DFT results

| Formula | Space group | Theory | Result |
|---|---|---|---|
| tetragonal Ta4Ir intermetallic | I4/m | r2SCAN meta-GGA | field gradient Vzz (Ta) 11.4 ×10²¹ V/m²; field gradient's asymmetry (Ta) 0.20; quadrupole coupling size (Ta) 877 MHz; highest NQR line (Ta) 187 MHz |
| monoclinic yttrium titanium aluminum carbide Y2Ti4Al3C3 | C2/c | r2SCAN meta-GGA | field gradient Vzz (Y) 4.34 ×10²¹ V/m²; field gradient's asymmetry (Y) 0.29 |
| Ca4Ir | I41/amd | r2SCAN meta-GGA | field gradient Vzz (Ca) -2.45 ×10²¹ V/m²; field gradient's asymmetry (Ca) 0.32; quadrupole coupling size (Ca) 2.42 MHz; highest NQR line (Ca) 0.513 MHz |
| monoclinic rubidium thallium zinc iodide RbTlZnI4 | P21/m | r2SCAN+rVV10 | field gradient Vzz (Zn) -0.83 ×10²¹ V/m²; field gradient's asymmetry (Zn) 0.48; quadrupole coupling size (Zn) 2.45 MHz; highest NQR line (Zn) 0.706 MHz |
| hexagonal scandium cobalt boride ScCo4B | P6/mmm | r2SCAN meta-GGA | field gradient Vzz (B) -0.66 ×10²¹ V/m²; field gradient's asymmetry (B) 0.00; quadrupole coupling size (B) 0.644 MHz; highest NQR line (B) 0.322 MHz |
| Sr2La3CuFe4O15 | R-3m | r2SCAN+U | field gradient Vzz (Sr) 0.66 ×10²¹ V/m²; field gradient's asymmetry (Sr) 0.00; quadrupole coupling size (Sr) 4.85 MHz; highest NQR line (Sr) 0.808 MHz; field gradient Vzz (Cu) 0.00 ×10²¹ V/m² |
| tetragonal lanthanum tantalum iridium germanide La2TaIr4Ge3 | P-4m2 | r2SCAN meta-GGA | field gradient Vzz (La) 5.70 ×10²¹ V/m²; quadrupole coupling size (La) 28.4 MHz; highest NQR line (La) 6.07 MHz; field gradient Vzz (Ta) 7.67 ×10²¹ V/m²; field gradient's asymmetry (Ta) 0.00 |
| Mn2Pt5Al | Pbam | r2SCAN meta-GGA | field gradient Vzz (Mn) 1.07 ×10²¹ V/m²; field gradient's asymmetry (Mn) 0.34; quadrupole coupling size (Mn) 8.51 MHz; highest NQR line (Mn) 2.50 MHz; field gradient Vzz (Al) 1.69 ×10²¹ V/m²; field gradient's asymmetry (Al) 0.06 |
| rhombohedral cesium mercury uranium iodide CsHg2UI6 | R-3 | r2SCAN+U | field gradient Vzz (Cs) 0.96 ×10²¹ V/m²; field gradient's asymmetry (Cs) 0.00; quadrupole coupling size (Cs) 0.080 MHz; highest NQR line (Cs) 0.017 MHz; field gradient Vzz (I) 19.4 ×10²¹ V/m²; field gradient's asymmetry (I) 0.04 |
| tetragonal TaNb2Zn intermetallic | P4mm | r2SCAN meta-GGA | field gradient Vzz (Ta) 8.30 ×10²¹ V/m²; field gradient's asymmetry (Ta) 0.00; quadrupole coupling size (Ta) 636 MHz; highest NQR line (Ta) 136 MHz; field gradient Vzz (Zn) -2.50 ×10²¹ V/m²; field gradient's asymmetry (Zn) 0.00 |
| monoclinic gold vanadium oxide AuVO4 | Cc | r2SCAN+rVV10 | field gradient Vzz (V) 6.12 ×10²¹ V/m²; field gradient's asymmetry (V) 0.42; quadrupole coupling size (V) 7.70 MHz; highest NQR line (V) 1.62 MHz |
| Sr2FeCrO6 | P1 | r2SCAN+U | field gradient Vzz (Fe) 3.05 ×10²¹ V/m²; field gradient's asymmetry (Fe) 0.17; field gradient Vzz (Cr) 5.13 ×10²¹ V/m²; field gradient's asymmetry (Cr) 0.20; quadrupole coupling size (Cr) 18.6 MHz; highest NQR line (Cr) 9.36 MHz |
| tetragonal PbCs2Br2Cl4 | I4/mmm | r2SCAN+rVV10 | field gradient Vzz (Cs) 0.48 ×10²¹ V/m²; field gradient's asymmetry (Cs) 0.00; quadrupole coupling size (Cs) 0.040 MHz; highest NQR line (Cs) 0.009 MHz; field gradient Vzz (Pb) -5.35 ×10²¹ V/m²; field gradient's asymmetry (Pb) 0.00 |
| tetragonal yttrium rhodium indium boride Y2Rh5InB2 | P4/mbm | r2SCAN meta-GGA | field gradient Vzz (Y) 8.17 ×10²¹ V/m²; field gradient's asymmetry (Y) 0.44; field gradient Vzz (In) 9.64 ×10²¹ V/m²; field gradient's asymmetry (In) 0.00; quadrupole coupling size (In) 180 MHz; highest NQR line (In) 30.0 MHz |
| BaDy2NiO5 | Immm | r2SCAN+U | field gradient Vzz (Ba) -11.0 ×10²¹ V/m²; field gradient's asymmetry (Ba) 0.76; quadrupole coupling size (Ba) 62.9 MHz; highest NQR line (Ba) 34.4 MHz; field gradient Vzz (Ni) -13.3 ×10²¹ V/m²; field gradient's asymmetry (Ni) 0.04 |
| rhombohedral sodium indium uranium iodide NaIn2UI6 | R3 | r2SCAN+U | field gradient Vzz (Na) 0.103 ×10²¹ V/m²; field gradient's asymmetry (Na) 0.00; quadrupole coupling size (Na) 0.258 MHz; highest NQR line (Na) 0.129 MHz |